Simulation summary

1. Ti4PdCu (P4/mmm): r²SCAN color coordinate L* 83, color coordinate a* -2, CIE b* 5, CIELAB chroma 5